Simulation summary

r2SCAN meta-GGA gives NbNiZn (P6_3/mmc) a plasma frequency of 4.69 eV, a rms Fermi velocity of 5.99 ×10⁵ m/s, a resistivity times mean free path of 14.9 ×10⁻¹⁶ Ω m², a lowest plasma frequency of 2.81 eV, a highest plasma frequency of 7.09 eV and a resistivity times mean free path along best axis of 8.14 ×10⁻¹⁶ Ω m².

r2SCAN meta-GGA gives YVRh2Sb2 (Pmn21) an energy above hull of 0.0 meV/atom, a cohesive energy of 4.93 eV/atom, a density of 7.94 g/cm³ and a formation energy with spin-orbit coupling of -0.802 eV/atom.

r2SCAN+U+SOC gives p-type conduction in hexagonal strontium nickelate (P6_3/mmc) a Seebeck coefficient at 600 K (doping 1e+18 per cm³) of 675 μV/K, a Seebeck coefficient at 600 K (doping 1e+19 per cm³) of 477 μV/K, a Seebeck coefficient at 600 K (doping 1e+20 per cm³) of 283 μV/K and a Seebeck coefficient at 600 K (doping 1e+21 per cm³) of 126 μV/K.

PET-OMat-S (machine-learned potential) gives chalcopyrite cadmium germanium phosphide (I-42d) a lowest optical phonon at the zone centre (negative if imaginary) of 62.06 cm⁻¹.

In the lab, KMnF3 (Pm-3m) shows a refractive index of 1.447 (at 589 nm). In the lab, KMnF3 (cubic perovskite, Pm-3m) shows an electronic permittivity of 2.1. r2SCAN+U shifted to the HSE06 gap gives orthorhombic perovskite potassium manganese fluoride (Pnma) a refractive index at long wavelengths of 1.47, an electronic permittivity of 2.17, a refractive index at 589 nm of 1.48, a birefringence at long wavelengths of 0.001, a birefringence at 589 nm of 0.001 and a Abbe number of 75.

r2SCAN+rVV10 gives GaSn2Si2 (I-4) a formation energy of 0.2 eV/atom.

HSE06 hybrid DFT predicts that BaIrO4 (P-1) has a computed band gap of 1.8 eV.

r2SCAN+rVV10 with HSE06 band edges gives a WSeTe/In2Se3-oct van der Waals heterostructure (remark: unreliable, as it has next to no gap; this method failed a lab check: barrier for holes) a hole barrier from the lower sheet into the upper of -1.588 eV.

r2SCAN meta-GGA predicts that Ge substituting for P in LiNiPO4 (Cmcm) (1 in 6) (remark: doubtful: two programs disagree under PBEsol) has a net spin moment of the cell of 12.96 μB.

PBE0 gives the aluminum-fluorine pair (Al_Zn–F_O) in IGZO (InGaZnO4) (P2/m) (an ordered alloy) a binding energy (positive if they attract) (Al_Zn(+1) + F_O(+1) → Al_Zn–F_O(+2)) of -0.42 eV.

r2SCAN meta-GGA gives the (10-11) surface of PrNi5 (P6/mmm) (ending in half a plane of Ni over Ni and PrNi2) (remark: 4f moments left out) a moment within spheres of topmost atoms (Ni) of 0.71 μB.

HSE06 hybrid DFT predicts that MgCd3Se2Te2 (Cm) has a computed band gap of 1.7 eV.

r2SCAN meta-GGA gives BaCa2Cd4Zn2P6 (C2/m) a density-of-states mass of the electrons of 0.60 mₑ, a density-of-states mass of the holes of 0.54 mₑ, an electrons' least distance to the next band, among the states near their edge of 0.09 eV, an electron mass in the lightest direction of 0.16 mₑ, an electron mass in the heaviest direction of 4.93 mₑ and a distance from the electrons' edge to the other spin's of 0.00 eV.

DFT (PBEsol) gives the (110) surface of Ti4CrFeC4H2 (P4mm) a work function of 4.5 eV.

Meep, on r2SCAN with the gap of HSE06 predicts that Zn2Sn2Sb3As (C2) has a wire-grid extinction ratio at 365 nm of 41.7 dB and a wire-grid transmittance at 365 nm of 60 %.

HSE06 hybrid DFT predicts that AgTaTeO6 (P312) has a computed least direct gap of 2.69 eV and a computed band gap with spin-orbit coupling of 2.00 eV.

PET-OMat-S (machine-learned potential) gives K2Na2SSe (P4mm) a bulk modulus of 21 GPa.

r2SCAN meta-GGA predicts that ZrTi2Ga (P4/mmm) has a permittivity at 633 nm (ε1) of 1.6 and a permittivity at 633 nm (ε2) of 24.

r2SCAN+U gives Ba2Nd2Co4O11 (P2/m) a colour CIELAB (L*) of 54, a colour CIELAB (a*) of 1, a colour CIELAB (b*) of 0.00 and a colour CIELAB (C*) of 1.

r2SCAN+rVV10 gives ZrMo2O8 (P-3m1) a nearest neighbours (Mo–O) of 1.70 Å and a nearest neighbours (Zr–O) of 2.08 Å.

r2SCAN meta-GGA gives BaCrRuP2 (I-4m2) a bulk modulus of 82 GPa.

r2SCAN meta-GGA gives W2RuPt2Si4 (P3m1) a computed band gap of 0.0 eV.

r2SCAN meta-GGA predicts that Pb2Cu(PO4)2 (C2/m) has a sizes of spin moments (with spin-orbit coupling, Cu) of 0.69 μB.

r2SCAN meta-GGA predicts that the Zr6MnRu3Zn2O2 (10-11) surface (R-3m) has a surface energy of 1.9 J/m2.